First-principles data

crystal  space group  method  conduction-band density-of-states effective mass [mₑ]  electron effective density of states (Nc) at 300 K [cm^-3]  energy of the next same-spin conduction band above the lowest conduction band [eV]  mdh* [mₑ]  effective density of states in the valence band at 300 K [cm^-3]  separation of the two highest valence bands in the VBM spin channel [eV]
monoclinic cesium iron oxide Cs4FeO4  P2_1/c, #14  r2SCAN+U  14  1.3e+21  0.00  16  1.7e+21  0.00